compound, space group, functional, result
TaInCl6, C2/c, G0W0 with the Bethe-Salpeter equation (from r²SCAN), energy of the lowest-lying direct excitonic state at the G₀W₀+BSE level 3.41 eV; computed electron–hole binding energy counted in the optical gap E_opt 0.71 eV
Rb2Al2Se3S, P1, G0W0 with the Wannier-Mott model (from r²SCAN), energy of the lowest-lying direct excitonic state at the G₀W₀+BSE level 4.57 eV
MoMgO4, F-43m, G0W0 with the Bethe-Salpeter equation (from r²SCAN), energy of the lowest-lying direct excitonic state at the G₀W₀+BSE level 4.58 eV; computed electron–hole binding energy counted in the optical gap E_opt 3.69 eV
ScLu2RbO5, R3m, G0W0 with the Bethe-Salpeter equation (from r²SCAN), energy of the lowest-lying direct excitonic state at the G₀W₀+BSE level 5.27 eV
I6BrCl, P1, G0W0 with the Wannier-Mott model (from r²SCAN), energy of the lowest-lying direct excitonic state at the G₀W₀+BSE level 2.18 eV
Mg2Rb2AsP, P4mm, G0W0 with the Wannier-Mott model (from r²SCAN), energy of the lowest-lying direct excitonic state at the G₀W₀+BSE level 2.63 eV
CsPH2, Cmcm, G0W0 with the Bethe-Salpeter equation (from r²SCAN), energy of the lowest-lying direct excitonic state at the G₀W₀+BSE level 3.48 eV; computed electron–hole binding energy counted in the optical gap E_opt 0.64 eV